First-principles data

* Sr3Ga3N5 [C2/c]: Boltzmann equation in r²SCAN off-diagonal share of the lattice thermal conductivity at room temperature from r2SCAN Boltzmann transport 20.01 %, mean relative phonon linewidth at room temperature (r2SCAN) 2.1 %
* trigonal SrPb2Te3 [P-3m1], at the lattice parameters of SrSn2Te3: DFT (PBEsol) calculated direct gap E_g,dir 1.045 eV
* CsLi3Y2S5 [Cmcm]: r2SCAN meta-GGA electron m* (∥ a) 0.33 m₀, electron m* (∥ c) 2.3 m₀, electron effective mass along the b axis 3.9 m₀
* MgZn3O4, (100) film, about 11 Å thick, with Sn for the outermost Zn: HSE06 hybrid DFT calculated direct gap E_g,dir 2.843 eV
* SrScCmO4 [Cmc21]: r²SCAN shifted to the HSE06 gap index of refraction along a at a wavelength of 589 nm 2.03, refractive index for 589 nm light polarised parallel to the b-axis 2.09, index of refraction along c at a wavelength of 589 nm 2.07
* tetragonal In2SnTe4 [P-42m]: r²SCAN+rVV10 electron effective mass m* 0.35 m₀
* tetragonal CaRu2BGe2 [P4/mmm]: r2SCAN meta-GGA formation energy per atom -0.49 eV atom⁻¹
* NbFe2Ni8 [C2/m]: r²SCAN + SOC net spin magnetization 0.89 T